formula, space group, theory, remark, result
Zr2BI2, P-3m1, DFT (LDA), -, volume of the conventional unit cell (5 atoms) 113.5 Å³
La4Zn4Si3Ge, C2, hybrid DFT (HSE06), -, cell volume V (24 atoms) 542.9 Å³
AgCu9, Pmmm, MACE-MPA-0 (machine-learned potential), -, unit cell volume 126.8 Å³; number of formula units Z 1
CaYRu2O6, Amm2, DFT (r2SCAN), -, cell volume V 222.8 Å³; number of formula units Z 2
Rb2Cd2BrCl5, Pmc21, r2SCAN+rVV10, -, conventional cell volume 557.4 Å³; number of atoms in the cell 20
Y4Ir2Pd, R-3m, DFT (PBEsol), -, "volume of the unit cell (hexagonal axes, Z = 3) 465.2 Å³; volume per atom 22.15 Å³"
Fe3Mn, Pm-3m, DFT (PBEsol), doubtful, conventional cell volume (4 atoms) 39.84 Å³
ordered In0.5Al0.5As, Pmn21, SevenNet-l3i5+D3(BJ) (machine-learned potential), -, conventional cell volume 205.0 Å³; number of atoms in the cell 8